First-principles data

When K2ICl in P4/mmm is calculated with PBEsol, the conventional cell volume (4 atoms) is 148.9 Å³. When InCd3Mg8Te12 in P1 is calculated with HSEsol, the cell volume is 1619 Å³ and the number of formula units Z is 2. We ran HSE06 on LaTaN2O in Pmc21 and found that its unit-cell volume (Z = 2) is 132.5 Å³. When MgBaSbH in P4/nmm is calculated with r2SCAN, the cell volume V (Z = 2) is 206.7 Å³ and the volume per atom is 25.84 Å³. When RhSrBaO4 in I4mm is calculated with PBE, the volume of the unit cell is 208.8 Å³ and the number of atoms in the cell is 14. We ran r2SCAN on Zn2SrGe2 in I4/mmm and found that its volume of the unit cell (Z = 2) is 202.6 Å³ and its volume per atom is 20.26 Å³. We ran PBEsol on Sc3Mg5 in I4/mmm and found that its volume of the conventional unit cell (Z = 2) is 358.4 Å³. We ran r2SCAN+rVV10 on CuTe2 in P-3m1 and found that its volume of the unit cell (3 atoms) is 69.75 Å³ and its volume per atom is 23.25 Å³. When PtPdSe2S2 in P21 is calculated with LDA (remark: doubtful: it relaxed to a cell whose proportions differ from the given one's by over 8%), the unit-cell volume (12 atoms) is 226.2 Å³ and the volume per atom is 18.85 Å³. We ran HSE06 on Ag3TlSe2 in P-3m1 and found that its volume of the conventional unit cell (Z = 1) is 183.1 Å³ and its volume per atom is 30.52 Å³. When WCaO4 in I41/a is calculated with SOGGA, the cell volume V is 306.3 Å³, the number of formula units Z is 4 and the volume per atom is 12.76 Å³. We ran r2SCAN on Hf3Se2 in P63/mmc and found that its unit cell volume (10 atoms) is 201.9 Å³ and its volume per atom is 20.19 Å³. We ran r2SCAN+rVV10 on Ti2SeS3 in Cm and found that its unit cell volume is 721.4 Å³, its number of formula units Z is 6 and its volume per atom is 20.04 Å³. When In2PBi in I-42d is calculated with LDA, the cell volume (Z = 4) is 481.4 Å³. When CaMgGa3 in Cmcm is calculated with r2SCAN, the cell volume V is 432.6 Å³, the number of atoms in the cell is 20 and the volume per atom is 21.63 Å³. We ran r2SCAN on CrNb2B2 in P4/mbm and found that its unit cell volume is 114.3 Å³ and its number of atoms in the cell is 10. When Hf2IrRhAs2 in P-4m2 is calculated with LAK, the volume of the unit cell is 114.4 Å³, the number of formula units Z is 1 and the volume per atom is 19.07 Å³. When PtSi in Cmcm is calculated with r2SCAN-L, the cell volume V (Z = 4) is 130.8 Å³ and the volume per atom is 16.35 Å³. When WMo3TaY in R3m is calculated with PBEsol, the unit cell volume (hexagonal axes, 18 atoms) is 322.5 Å³. We ran r2SCAN on Be3Pt3Ru4Cr3V in P4mm and found that its cell volume is 175.8 Å³, its number of formula units Z is 1 and its volume per atom is 12.56 Å³. We ran r2SCAN on YScN2 in Pmmm and found that its unit cell volume (Z = 3) is 157.1 Å³. We ran r2SCAN+SOC on AlNiGe in F-43m and found that its volume of the unit cell (12 atoms) is 174.7 Å³. We ran r2SCAN+rVV10 on Sb2O3 in I41cd and found that its cell volume V (40 atoms) is 854.4 Å³. When NaAsSe2 in R3m is calculated with LDA, the unit cell volume (hexagonal axes) is 265.0 Å³ and the number of atoms in the cell is 12. When Al4(P2S6)3 in C2 is calculated with r2SCAN+rVV10, the unit-cell volume (Z = 2) is 1147 Å³. When Mo2V3Al2 in R-3m is calculated with HSE06, the unit cell volume (hexagonal axes, 21 atoms) is 299.6 Å³ and the volume per atom is 14.27 Å³. We ran r2SCAN+D3(BJ)-ATM on ZnSn3O4 in P-1 and found that its unit cell volume (Z = 2) is 274.0 Å³. We ran PBEsol on Nb4LiNa3N8 in R-3m and found that its volume of the conventional unit cell (hexagonal axes) is 549.9 Å³ and its number of atoms in the cell is 48. When HgCdBeS3 in Cm is calculated with PET-OMAD-S+D3(BJ) (machine-learned potential), the unit cell volume (Z = 2) is 240.8 Å³. When Fr2H2Po in C2/c is calculated with r2SCAN+rVV10, the unit cell volume (Z = 4) is 760.8 Å³. When ZrRuSb in F-43m is calculated with r2SCAN, the unit cell volume is 251.8 Å³ and the number of atoms in the cell is 12. We ran r2SCAN on BiBaF6 in C2 and found that its cell volume V is 501.4 Å³ and its number of formula units Z is 4.